- CdAl4P4Te (R3m), uniaxial [11-20] strain of -1%: PBEsol lowest zone-centre optic mode frequency (negative when imaginary) 26.58 cm^-1
- MgPSe3/InSe heterobilayer: r2SCAN+rVV10 with HSE06 band edges (remark: this method failed a lab check: barrier for holes) band offset VBM(bottom layer) − VBM(top layer) 0.143 eV